DFT results

Crystal; Space group; System; Theory; Isotropic average of the lattice thermal conductivity at 300 K at the r2SCAN level [W/m-K]; 300 K lattice thermal conductivity (LTC) in the lowest-κ direction from r2SCAN Boltzmann transport calculations [W/m-K]; Lattice thermal conductivity anisotropy ratio κ_max/κ_min at 300 K (BTE, r2SCAN); Average relative linewidth ⟨Γ/ω⟩ at 300 K from the r2SCAN phonon Boltzmann equation [%]; Wave-like tunneling fraction of the lattice thermal conductivity at 300 K from the Boltzmann transport equation with r2SCAN [%]; experiment
copper germanium sulfide; Cmc2₁; temperature: 300; Boltzmann equation in r²SCAN; 6.57; 6.46; 1.04; 3.42; 2.07; Cu2GeS3 (high-temperature, F-43m): thermal conductivity 1.2 W/(m K) (300 K)